{"formula": "Y2Co3Si5", "sg": "C2/c", "xc": "r2SCAN", "E_hull [meV atom⁻¹]": 0.0, "cohesive energy [eV atom⁻¹]": 5.29, "DOS at the Fermi level [per eV per atom]": 0.33, "Sommerfeld constant without mass enhancement [mJ/(mol K²)]": 7.7, "D_calc [g cm⁻³]": 5.62}
{"formula": "RhIr2Te6", "sg": "C2/m", "xc": "r2SCAN", "E_hull [meV atom⁻¹]": 2, "cohesive energy [eV atom⁻¹]": 4.09, "DOS at the Fermi level [per eV per atom]": 0.21, "Sommerfeld constant without mass enhancement [mJ/(mol K²)]": 4.41, "D_calc [g cm⁻³]": 9.53, "ΔEf with SOC [eV atom⁻¹]": -0.370}
{"formula": "Cu2MnS3", "sg": "Fdd2", "xc": "r2SCAN", "E_hull [meV atom⁻¹]": 16, "cohesive energy [eV atom⁻¹]": 3.87, "DOS at the Fermi level [per eV per atom]": 0.46, "Sommerfeld constant without mass enhancement [mJ/(mol K²)]": 6.54, "D_calc [g cm⁻³]": 4.23}
{"formula": "Ni3Pt", "sg": "P4/mmm", "xc": "r2SCAN", "E_hull [meV atom⁻¹]": 69, "cohesive energy [eV atom⁻¹]": 4.93, "DOS at the Fermi level [per eV per atom]": 1.34, "Sommerfeld constant without mass enhancement [mJ/(mol K²)]": 12.64, "D_calc [g cm⁻³]": 12.95, "ΔEf with SOC [eV atom⁻¹]": -0.019}
{"formula": "La4PtSn3", "sg": "Pmm2", "xc": "r2SCAN", "E_hull [meV atom⁻¹]": 67, "cohesive energy [eV atom⁻¹]": 4.85, "DOS at the Fermi level [per eV per atom]": 0.64, "Sommerfeld constant without mass enhancement [mJ/(mol K²)]": 12.08, "D_calc [g cm⁻³]": 7.49, "ΔEf with SOC [eV atom⁻¹]": -0.944}
{"formula": "RbMnZrS3", "sg": "Cmcm", "xc": "r2SCAN", "E_hull [meV atom⁻¹]": 16, "cohesive energy [eV atom⁻¹]": 4.65, "DOS at the Fermi level [per eV per atom]": 0.22, "Sommerfeld constant without mass enhancement [mJ/(mol K²)]": 3.06, "D_calc [g cm⁻³]": 3.82}
{"formula": "La3Mg2In4", "sg": "C2/m", "xc": "r2SCAN", "E_hull [meV atom⁻¹]": 22, "cohesive energy [eV atom⁻¹]": 3.32, "DOS at the Fermi level [per eV per atom]": 0.54, "Sommerfeld constant without mass enhancement [mJ/(mol K²)]": 11.43, "D_calc [g cm⁻³]": 5.93}
{"formula": "Mg8PdIn2", "sg": "Immm", "xc": "r2SCAN", "E_hull [meV atom⁻¹]": 16, "cohesive energy [eV atom⁻¹]": 2.27, "DOS at the Fermi level [per eV per atom]": 0.36, "Sommerfeld constant without mass enhancement [mJ/(mol K²)]": 9.3, "D_calc [g cm⁻³]": 3.75}
{"formula": "LiSr2InGe2", "sg": "Pnma", "xc": "r2SCAN", "E_hull [meV atom⁻¹]": 0.0, "cohesive energy [eV atom⁻¹]": 3.20, "DOS at the Fermi level [per eV per atom]": 0.009, "Sommerfeld constant without mass enhancement [mJ/(mol K²)]": 0.12, "D_calc [g cm⁻³]": 4.85}
{"formula": "Mo3PdN", "sg": "Pm-3m", "xc": "r2SCAN", "E_hull [meV atom⁻¹]": 113, "cohesive energy [eV atom⁻¹]": 5.29, "DOS at the Fermi level [per eV per atom]": 0.72, "Sommerfeld constant without mass enhancement [mJ/(mol K²)]": 8.50, "D_calc [g cm⁻³]": 9.97}
{"formula": "LiIr3O8", "sg": "P2_1/c", "xc": "r2SCAN", "E_hull [meV atom⁻¹]": 0.0, "cohesive energy [eV atom⁻¹]": 4.83, "DOS at the Fermi level [per eV per atom]": 0.39, "Sommerfeld constant without mass enhancement [mJ/(mol K²)]": 11.0, "D_calc [g cm⁻³]": 9.50, "ΔEf with SOC [eV atom⁻¹]": -1.055}
{"formula": "K5Cd3F12", "sg": "P-62m", "xc": "r2SCAN", "E_hull [meV atom⁻¹]": 12, "cohesive energy [eV atom⁻¹]": 3.52, "DOS at the Fermi level [per eV per atom]": 0.53, "Sommerfeld constant without mass enhancement [mJ/(mol K²)]": 25.2, "D_calc [g cm⁻³]": 3.71}
{"formula": "Ag2Au6Ga", "sg": "Immm", "xc": "r2SCAN", "E_hull [meV atom⁻¹]": 93, "cohesive energy [eV atom⁻¹]": 3.24, "DOS at the Fermi level [per eV per atom]": 0.24, "Sommerfeld constant without mass enhancement [mJ/(mol K²)]": 5.22, "D_calc [g cm⁻³]": 13.77, "ΔEf with SOC [eV atom⁻¹]": -0.008}
{"formula": "Sc2Co5CuB2", "sg": "P4/mbm", "xc": "r2SCAN", "E_hull [meV atom⁻¹]": 70, "cohesive energy [eV atom⁻¹]": 5.10, "DOS at the Fermi level [per eV per atom]": 0.46, "Sommerfeld constant without mass enhancement [mJ/(mol K²)]": 11.0, "D_calc [g cm⁻³]": 7.08}
{"formula": "Ca3AgSn12", "sg": "P4/mmm", "xc": "r2SCAN", "E_hull [meV atom⁻¹]": 122, "cohesive energy [eV atom⁻¹]": 3.20, "DOS at the Fermi level [per eV per atom]": 0.37, "Sommerfeld constant without mass enhancement [mJ/(mol K²)]": 13.9, "D_calc [g cm⁻³]": 6.52, "ΔEf with SOC [eV atom⁻¹]": -0.187}
{"formula": "Co2RuInN", "sg": "P4/mmm", "xc": "r2SCAN", "E_hull [meV atom⁻¹]": 116, "cohesive energy [eV atom⁻¹]": 4.54, "DOS at the Fermi level [per eV per atom]": 0.37, "Sommerfeld constant without mass enhancement [mJ/(mol K²)]": 4.35, "D_calc [g cm⁻³]": 9.53}
{"formula": "Sr2PdAgAl4", "sg": "Amm2", "xc": "r2SCAN", "E_hull [meV atom⁻¹]": 18, "cohesive energy [eV atom⁻¹]": 3.58, "DOS at the Fermi level [per eV per atom]": 0.42, "Sommerfeld constant without mass enhancement [mJ/(mol K²)]": 7.84, "D_calc [g cm⁻³]": 4.47}
{"formula": "NpAm(PO4)2", "sg": "P-1", "xc": "r2SCAN", "E_hull [meV atom⁻¹]": 0.0, "cohesive energy [eV atom⁻¹]": 6.07, "DOS at the Fermi level [per eV per atom]": 0.60, "Sommerfeld constant without mass enhancement [mJ/(mol K²)]": 17.0, "D_calc [g cm⁻³]": 7.50, "ΔEf with SOC [eV atom⁻¹]": -3.050}
{"formula": "Y2RhGa2", "sg": "C2/m", "xc": "r2SCAN", "E_hull [meV atom⁻¹]": 18, "cohesive energy [eV atom⁻¹]": 4.73, "DOS at the Fermi level [per eV per atom]": 0.46, "Sommerfeld constant without mass enhancement [mJ/(mol K²)]": 5.40, "D_calc [g cm⁻³]": 6.61}
{"formula": "Au6ZnGe", "sg": "I4/mmm", "xc": "r2SCAN", "E_hull [meV atom⁻¹]": 86, "cohesive energy [eV atom⁻¹]": 3.22, "DOS at the Fermi level [per eV per atom]": 0.29, "Sommerfeld constant without mass enhancement [mJ/(mol K²)]": 5.52, "D_calc [g cm⁻³]": 15.67, "ΔEf with SOC [eV atom⁻¹]": 0.011}
{"formula": "ZrTi5Al3", "sg": "P6_3/mcm", "xc": "r2SCAN", "E_hull [meV atom⁻¹]": 34, "cohesive energy [eV atom⁻¹]": 4.77, "DOS at the Fermi level [per eV per atom]": 1.02, "Sommerfeld constant without mass enhancement [mJ/(mol K²)]": 21.60, "D_calc [g cm⁻³]": 4.40}
{"formula": "Ir2TiGe", "sg": "I4/mmm", "xc": "r2SCAN", "E_hull [meV atom⁻¹]": 50, "cohesive energy [eV atom⁻¹]": 6.39, "DOS at the Fermi level [per eV per atom]": 0.15, "Sommerfeld constant without mass enhancement [mJ/(mol K²)]": 1.40, "D_calc [g cm⁻³]": 14.57, "ΔEf with SOC [eV atom⁻¹]": -0.666}
{"formula": "Nb4Mn5Al", "sg": "P4/mmm", "xc": "r2SCAN", "E_hull [meV atom⁻¹]": 104, "cohesive energy [eV atom⁻¹]": 4.57, "DOS at the Fermi level [per eV per atom]": 0.40, "Sommerfeld constant without mass enhancement [mJ/(mol K²)]": 9.4, "D_calc [g cm⁻³]": 7.65}
{"formula": "La2AgAl2", "sg": "C2/m", "xc": "r2SCAN", "E_hull [meV atom⁻¹]": 45, "cohesive energy [eV atom⁻¹]": 3.99, "DOS at the Fermi level [per eV per atom]": 0.56, "Sommerfeld constant without mass enhancement [mJ/(mol K²)]": 6.55, "D_calc [g cm⁻³]": 5.79}